Task: estimate the r2SCAN result for NiPtAu2 (P4mm).
Answer: Ni spin moment magnitude (with SOC) 0.92 Bohr magnetons and Pt spin moment magnitude (with SOC) 0.29 Bohr magnetons

Task: estimate the r2SCAN result for Ti6Ni5Ga intermetallic (No. 2).
Answer: ρλ product along the least favorable axis 29.7 ×10⁻¹⁶ Ω m² and spin polarization of the current -10 %

Task: estimate the r2SCAN result for LiGdTe2 (R-3m).
Answer: density 5.90 g/cc, signed distance to the hull of all other phases (positive above) -27 meV per atom and cohesive energy 4.05 eV atom⁻¹

Task: estimate the HSE06 result for interstitial H (H_i) in La2SiO5 (No. 15).
Answer: transition level (+/−) above Ev 4.12 eV and transition level (+/−) below Ec 2.16 eV

Q: What does r2SCAN give for interstitial Mg (Mg_i) diffusion in SiC (No. 186) (4H, 2+ charge state)?
A: The ΔEm for migration in the (0 0 1) plane is 2.50 eV and the Em (3D, upper bound) is 3.21 eV.

Task: estimate the r2SCAN result for Y4CuGa12 (Im-3m).
Answer: main component Vzz of the EFG tensor at Y 4.41 ×10²¹ V/m², η of the EFG at Y 0.00 and main component Vzz of the EFG tensor at Cu 0.00 ×10²¹ V/m²

Q: What does r2SCAN+U give for KLiNp2Cl8 (potassium lithium neptunium chloride) (No. 2)?
A: The number of 3p electrons per potassium atom in filled states is 6.0, the potassium 3p band centre (filled states only, valence band top at zero) is -12.81 eV, the number of 6d electrons per neptunium atom in filled states is 1.6, the number of 5f electrons per neptunium atom in filled states is 4.2, the neptunium 5f band centre (filled states only, valence band top at zero) is -0.42 eV and the number of 3p electrons per chlorine atom in filled states is 5.5.

Q: What does r2SCAN give for BaO4 (No. 15)?
A: The nearest-neighbour O–O distance is 1.28 Å and the Ba–O nearest-neighbor distance is 2.75 Å.

Q: What does r2SCAN give for La4Si2O7S3 (I41/amd)?
A: The electron–LO-phonon coupling constant αe is 6.67, the hole Fröhlich coupling constant is 11.1 and the average LO phonon energy is 44 meV.

Task: estimate the r2SCAN+rVV10 result for an YF3 (010)/In4Te3 (010) junction.
Answer: work of separation 0.21 J m⁻², d_min (film–substrate) 2.60 Å and dipole potential step across the interface -0.03 eV

Task: estimate the HSE06 result for BiScS3 (bismuth scandium sulfide) (No. 161).
Answer: high-frequency dielectric constant 8.62, RI 2.94, optical birefringence 0.086, sub-bandgap reflectance 0.242 and clamped-ion polarisability 20.6 Å³ per formula unit

Q: What does r2SCAN give for SrIn2O4 (Fd-3m) (at 600 K)?
A: The phonon frequency at which cumulative κ_lat reaches 50% of the total is 47 cm⁻¹ and the phonon frequency at which cumulative κ_lat reaches 90% of the total is 160 cm⁻¹.

Task: estimate the r2SCAN result for ordered Ga0.5Al1.5O3 (No. 148).
Answer: me* 0.40 m_0

Q: What does r2SCAN give for Sr5GaO2 (Cmmm)?
A: The density is 4.21 g/cc, the signed distance to the hull of all other phases (positive above) is 79 meV per atom, the cohesive energy is 3.72 eV atom⁻¹ and the density of states at the Fermi energy is 0.05 per eV per atom.

Q: What does r2SCAN give for CuAgAu4 intermetallic (No. 12)?
A: The formation energy from the elements is -0.03 eV atom⁻¹.

Task: estimate the r2SCAN result for Sc4MgCuGa2 intermetallic (No. 166).
Answer: ρλ product along the least favorable axis 20.5 ×10⁻¹⁶ Ω m²

Q: What does r2SCAN give for SrPtPuO6 (strontium platinum plutonium oxide) (No. 163)?
A: The m(Pu) is 2.14 Bohr magnetons and the m(O) is -0.08 Bohr magnetons.

Q: What does r2SCAN give for HfNi3 intermetallic (No. 194)?
A: The main component Vzz of the EFG tensor at Hf is -6.41 ×10²¹ V/m², the η of the EFG at Hf is 0.00, the size of the Hf NMR quadrupolar coupling CQ is 522 MHz, the highest NQR transition frequency for Hf is 112 MHz, the main component Vzz of the EFG tensor at Ni is 3.21 ×10²¹ V/m² and the η of the EFG at Ni is 0.97.

Task: estimate the r2SCAN result for Hg4SSeTe2 (P3m1) (on the lattice of Cd4SSeTe2) (remark: without LO-TO splitting).
Answer: highest Γ-point phonon frequency 247 cm⁻¹

Q: What does r2SCAN give for AlB2-type YB2?
A: The interband imaginary permittivity ε″ at 0.5 eV is 0.00, the interband imaginary permittivity ε″ at 0.75 eV is 0.08, the interband imaginary permittivity ε″ at 1 eV is 0.51, the interband imaginary permittivity ε″ at 1.25 eV is 1.2, the interband imaginary permittivity ε″ at 1.5 eV is 5.5 and the interband imaginary permittivity ε″ at 2 eV is 7.9.

Task: estimate the r2SCAN+rVV10 with HSE06 band edges result for Fm-3m SnF3(111) on R-3m Ba3Nb2O8(0001).
Answer: hole barrier from SnF3 into Ba3Nb2O8 0.51 eV and electron barrier from Ba3Nb2O8 into SnF3 -1.71 eV

Task: estimate the r2SCAN+SOC result for Cd5SSeTe3 (No. 8).
Answer: hole effective mass mh* harmonically averaged over directions 0.196 m_0

Task: estimate the HSE06 result for Li3Fe2(PO4)3 (P21/c).
Answer: calculated band gap 3.97 eV

Task: estimate the MACE-MPA-0 (machine-learned potential) result for Co2PtNi9 (P4/mmm).
Answer: c44 134.1 GPa, polycrystalline Poisson's ratio ν (Hill average) 0.300, longitudinal sound speed in the polycrystalline material 5.928 km/s, polycrystalline transverse sound velocity 3.170 km/s and Debye temperature from elastic constants 468.4 K

Q: What does r2SCAN give for cubic ZnS?
A: The high-frequency dielectric constant is 5.43, the ionic contribution to the dielectric constant is 3.09, the RI is 2.33, the optical birefringence is 0.000, the sub-bandgap reflectance is 0.160 and the clamped-ion polarisability is 5.57 Å³ per formula unit.
As measured, it has an electronic permittivity of 5.13 (cubic) and a refractive index of 2.36 (β, single crystal, at 600 nm). As measured, ZnS (wurtzite, P63mc) has a size of the birefringence of 0.02.

Task: estimate the r2SCAN result for a La2CF2(01-12) slab (No. 164) (terminated by LaF over C, from the bulk band edges).
Answer: surface ionisation energy 2.85 eV

Q: What does r2SCAN+rVV10 give for MoTaS4 (molybdenum tantalum sulfide) (No. 187) ([0001] axis strained uniaxially by -1.5%)?
A: The a is 3.255 Å, the lattice parameter c is 12.15 Å, the density is 6.036 g/cc, the average nearest-neighbour interatomic distance is 2.436 Å, the smallest first-neighbour distance of molybdenum is 2.421 Å and the longest Mo–neighbour distance in the first coordination sphere is 2.421 Å.

Task: estimate the r2SCAN+U result for CoFeTa4O12 (cobalt iron tantalum oxide) (No. 65) (at T = 600 K).
Answer: cubic-to-harmonic force ratio in percent at classical thermal displacements 20, 100 × τ_4ph⁻¹/τ_total⁻¹ for heat-carrying modes 21 and Wigner coherence term as a percentage of total κL 27

Task: estimate the r2SCAN+rVV10 result for La3SbI3 (No. 214).
Answer: wavelength of the reflectance dip 510 nm and reflectance at the dip minimum 13 %

Q: What does r2SCAN give for RbNa2PdO2 (rubidium sodium palladium oxide) (No. 58)?
A: The main component Vzz of the EFG tensor at Rb is 6.88 ×10²¹ V/m², the η of the EFG at Rb is 0.25, the size of the Rb NMR quadrupolar coupling CQ is 22.2 MHz, the highest NQR transition frequency for Rb is 11.2 MHz, the main component Vzz of the EFG tensor at Na is 2.27 ×10²¹ V/m² and the η of the EFG at Na is 0.21.

Task: estimate the r2SCAN result for Mn2RhSi (manganese rhodium silicide) (No. 119).
Answer: magnetic moment per atom 0.00 μB/atom

Q: What does r2SCAN give for Ni4Ir3 intermetallic (No. 139)?
A: The nearest-neighbour Ni–Ni distance is 2.49 Å and the Ni–Ir nearest-neighbor distance is 2.58 Å.